Simulation summary

According to r2SCAN, ScHfOs2 (space group No. 225) has a unit cell volume (16 atoms) of 267.0 Å³.
According to PBE, In2GaAlP4 (space group No. 42) has a volume of the unit cell of 1501 Å³ and a number of formula units Z of 8.
At the r2SCAN level, CaNi3Se4 (space group No. 63) shows a conventional cell volume (Z = 20) of 2958 Å³ and a volume per atom of 18.49 Å³.
At the revTPSS level, orthorhombic platinum silicide shows a conventional cell volume of 118.4 Å³ and a number of atoms in the cell of 8.
At the r²SCAN+rVV10 level, tetragonal TlInTe2 (space group I4/mcm) shows a unit-cell volume of 524.6 Å³ and a number of formula units Z of 4.
At the PBEsol level, Li4AgCl5 (space group No. 139) shows a volume of the unit cell of 356.1 Å³, a number of formula units Z of 2 and a volume per atom of 17.81 Å³.
According to r²SCAN+rVV10, NaAlSi (space group No. 129) has a unit cell volume (Z = 2) of 122.5 Å³.
According to r2SCAN, BaCaIn2Bi4 (space group No. 74) has a cell volume V of 1068 Å³ and a number of formula units Z of 4.
According to PET-OMat-S (machine-learned potential), Cu5NiAl6 (space group No. 65) has a unit cell volume (24 atoms) of 311.1 Å³ and a volume per atom of 12.96 Å³.
According to rigid-ion Morse (force field), andalusite (Al2SiO5) has a volume of the conventional unit cell (32 atoms) of 336.9 Å³.
At the PBEsol level, ordered Mg0.25Cd0.25Zn0.5 (space group No. 65) shows a conventional cell volume (8 atoms) of 140.5 Å³ and a volume per atom of 17.56 Å³.
At the PET-MAD-S 1.6 (machine-learned potential) level, Ba2SeS2 (space group No. 12) shows a conventional cell volume (10 atoms) of 313.2 Å³ and a volume per atom of 31.32 Å³.
At the PBE level, DyRhIn (space group No. 189) shows a volume of the conventional unit cell (Z = 3) of 192.6 Å³.
According to HSE06, PbCO2Cl (space group No. 12) has a unit-cell volume (20 atoms) of 346.1 Å³.
According to PBEsol, CuAgB2H8 (space group No. 156) has a cell volume of 106.8 Å³, a number of formula units Z of 1 and a volume per atom of 8.902 Å³.
At the r2SCAN level, TaNbCN (space group No. 156) shows a volume of the unit cell (Z = 1) of 54.16 Å³.